Computed values

Task: estimate the r2SCAN + spin-orbit coupling result for Ba₂ZnSbP (space group P2₁/m) (remark: The undoped crystal's own electrons and holes change the coefficient by 10 μV/K or more up to 10¹⁸ per cm³ at 600 K and up to 10¹⁹ at 900 K, and the second set's often at heavier doping and lower temperature too. Those values hang on the gap, and on giving electrons and holes the same relaxation time. r2SCAN usually makes a gap too narrow. HSE06 gives these bands a gap of 0.92 eV).
Answer: S (undoped, 600 K) 200 μV/K and S (undoped, 900 K) 126 μV/K

Q: What does HSE06 + spin-orbit coupling give for SrCuScSe₂S (space group Cmcm)?
A: The S (undoped, 900 K) is -143 μV/K.